Calculated properties

crystal; symmetry; theory; magnetic moment per formula unit [μB]
CaCuGe3; Cmmm, no. 65; r²SCAN; 0.00